monoclinic Ba₈RhAu₂Sb (P2/m), antimony-121 Mössbauer spectra
functional: DFT (r2SCAN)
Sb Mössbauer shift δ (w.r.t. InSb): 0.75 mm/s
Sb quadrupole coupling constant: -2.47 mm/s
main component Vzz of the EFG tensor at Sb: 5.64 ×10²¹ V/m²
(Vxx − Vyy)/Vzz at the Sb site: 0.44

monoclinic zinc monoantimonide (P2₁/c), antimony-121 Mössbauer spectra
functional: r2SCAN+rVV10
Sb Mössbauer shift δ (w.r.t. InSb): 0.07 mm/s
Sb quadrupole coupling constant: -12.38 mm/s
main component Vzz of the EFG tensor at Sb: 28.2 ×10²¹ V/m²
(Vxx − Vyy)/Vzz at the Sb site: 0.58

monoclinic Tl₃Ac₂SbTe₆ (C2/m), antimony-121 Mössbauer spectra
functional: r2SCAN+rVV10
Sb Mössbauer shift δ (w.r.t. InSb): -6.80 mm/s
Sb quadrupole coupling constant: 1.89 mm/s
main component Vzz of the EFG tensor at Sb: -4.32 ×10²¹ V/m²
(Vxx − Vyy)/Vzz at the Sb site: 0.45

monoclinic Au₆ZnSb (C2/m), antimony-121 Mössbauer spectra
functional: DFT (r2SCAN)
Sb Mössbauer shift δ (w.r.t. InSb): -3.66 mm/s
Sb quadrupole coupling constant: 2.60 mm/s
main component Vzz of the EFG tensor at Sb: -5.93 ×10²¹ V/m²
(Vxx − Vyy)/Vzz at the Sb site: 0.37